Computed values

crystal; symmetry; case; theory; result
YCoGe2; Cmcm; -; r²SCAN; "ρa(300 K) 18 micro-ohm cm; ρ (I ∥ b) at 300 K 61 micro-ohm cm; resistivity ρc at T = 300 K 14 micro-ohm cm"
ZrZn2; P6/mmm; -; r²SCAN; "CIE L* 74; a* coordinate in CIELAB color space 0.00; color parameter b* 5; CIELAB chroma C* 5"
Sr2H3I; P-3m1; T/K = 300; r²SCAN; "cubic anharmonicity of the forces at classical thermal amplitudes as a percentage of the harmonic term 19; 4ph percentage of the scattering rate of heat-carrying modes 18; coherences' conductivity κC as a percentage of total lattice thermal conductivity 10"
ScZr3; P-6m2; -; HISS+SOC; theoretical E_gap 0.00 eV
BaMgO2; Cmcm; -; r²SCAN; "unsigned quadrupole coupling constant (QCC) of Mg 2.06 MHz; Mg NQR frequency ν_NQR (highest line) 0.614 MHz"
Na3Sc2RuO6; C2/m; -; r²SCAN; CBM effective mass 18.00 m_0
Ta2WTi; P4/mmm; -; r²SCAN+SOC; theoretical E_gap 0.00 eV
In2TeSe2; I4_1md; V_Se, defect formation energy minimized over growth conditions; r²SCAN+rVV10 with HSE06 band edges; defect formation enthalpy with the Fermi energy at midgap 1.32 eV
SbSe; C2/m; -; r²SCAN+rVV10; D(EF) with spin-orbit interaction 0.07 per eV per atom
kesterite-type Ag2ZnGeS4; -; -; r²SCAN; "electron Fröhlich parameter αe 0.400; binding energy of the electron polaron 14 meV; electron polaron mass 0.20 m_0; Fröhlich coupling constant α for holes 0.865; stabilisation energy of the hole polaron 30 meV; average LO phonon energy 35 meV"
Mg8RhCu2; C2/m; -; r²SCAN; density of states at the Fermi energy 0.34 per eV per atom
Hf2N; R-3m; (10-14) surface; r²SCAN+rVV10; surface formation energy 1.95 J/m^2